crystal  symmetry  system  method  result  lab value
GaAlIn4N6  Pm  under uniaxial strain of +2% in the [100] direction, other dimensions fixed  DFT-r2SCAN  lowest zone-centre optic mode frequency (negative when imaginary) 80.30 cm⁻¹  -
CoTi2  I4/mmm  at 8 GPa  DFT-HSE06  lowest zone-centre optic mode frequency (negative when imaginary) 243.9 cm⁻¹  -
AuCs2F  R-3m  -  DFT-HSE06  lowest zone-centre optic mode frequency (negative when imaginary) 39.39 cm⁻¹  -
SnMg4Te5  Immm  -  DFT-PBEsol  lowest zone-centre optic mode frequency (negative when imaginary) 48.64 cm⁻¹  -
Ag2ZnSnOTe3  Cm  -  MACE-MPA-0 (machine-learned potential)  lowest zone-centre optic mode frequency (negative when imaginary) 43.42 cm⁻¹  -
CoFeTiSi  F-43m  -  BEEF-vdW  lowest zone-centre optic mode frequency (negative when imaginary) 242.7 cm⁻¹  -
Sc4As3Se  Pm-3m  -  SevenNet-l3i5 (machine-learned potential)  lowest zone-centre optic mode frequency (negative when imaginary) 82.22 cm⁻¹  -
Na2Li4PSb  Pmm2  -  optPBE-vdW  lowest zone-centre optic mode frequency (negative when imaginary) 72.43 cm⁻¹  -
SnZrScC  P-3m1  -  DFT-PBEsol  lowest zone-centre optic mode frequency (negative when imaginary) 64.50 cm⁻¹; phonon-induced electrical resistivity in the c direction at 300 K 102.3 μΩ cm  -
Ag4Zn2InGa  Cmmm  +1.5% uniaxial strain along [001], other dimensions held  DFT-r2SCAN  lowest zone-centre optic mode frequency (negative when imaginary) 19.40 cm⁻¹  -
TaP  P-62m  -  DFT-HSE06  lowest zone-centre optic mode frequency (negative when imaginary) 42.24 cm⁻¹  -
Cd2Ca3Sb4  C2/m  -  PET-OMat-S (machine-learned potential)  lowest zone-centre optic mode frequency (negative when imaginary) 39.38 cm⁻¹  -
CuPdSc  Cmcm  -  PET-OMat-S (machine-learned potential)  lowest zone-centre optic mode frequency (negative when imaginary) 74.79 cm⁻¹  -
sphalerite ZnTe  -  shear strain of +3% between the [110] and [001] directions  DFT-PBEsol  lowest zone-centre optic mode frequency (negative when imaginary) 179.2 cm⁻¹  -
PbLi2F6  P-31m  -  DFT-PBEsol  lowest zone-centre optic mode frequency (negative when imaginary) 131.2 cm⁻¹; ε_∞ (isotropic average) 2.601; direction-averaged lattice contribution to the thermal conductivity at 300 K 3.195 W m⁻¹ K⁻¹; κ_lat ⊥ c at 300 K 2.947 W m⁻¹ K⁻¹; phonon thermal conductivity along the c-axis at 300 K 3.693 W m⁻¹ K⁻¹; average lattice thermal conductivity of the isotopically pure crystal at 300 K 3.198 W m⁻¹ K⁻¹  -
NbK2F4  I4/mmm  -  DFT-PBEsol  lowest zone-centre optic mode frequency (negative when imaginary) -90.59 cm⁻¹  -
MgBi4O8  P-1  +2% biaxial strain in the (001) plane  DFT-PBEsol  lowest zone-centre optic mode frequency (negative when imaginary) 51.12 cm⁻¹  -
GaPdYMg  F-43m  -  PET-MAD-S 1.6 (machine-learned potential)  lowest zone-centre optic mode frequency (negative when imaginary) 76.59 cm⁻¹  -
Cs2Rb2OBr2  I4/mmm  -  BLYP+D3  lowest zone-centre optic mode frequency (negative when imaginary) 31.93 cm⁻¹  -
Al2AuZr2  P4/mbm  -  DFT-PBEsol  lowest zone-centre optic mode frequency (negative when imaginary) 51.70 cm⁻¹  -
KN3  R-3m  shear strain of +6.75% between the [1-100] and [11-20] directions  DFT-PBEsol  lowest zone-centre optic mode frequency (negative when imaginary) 124.5 cm⁻¹; ε_∞ (isotropic average) 2.229; n_∞ (orientational average) 1.493  unstrained KN3 (I4/mcm): electronic permittivity 2.3
TaMn4Ru  F-43m  -  DFT-r2SCAN  lowest zone-centre optic mode frequency (negative when imaginary) 105.0 cm⁻¹  -
Zn2GeO4  Imma  -  DFT-r2SCAN  lowest zone-centre optic mode frequency (negative when imaginary) 93.70 cm⁻¹; ε_∞ (isotropic average) 4.082; n_∞ (orientational average) 2.021  Zn2GeO4 (R-3): refractive index 1.769 (at 589 nm, middle principal value)
MgPb4S5  R-3m  at 0.5 GPa  HISS  lowest zone-centre optic mode frequency (negative when imaginary) 32.17 cm⁻¹  -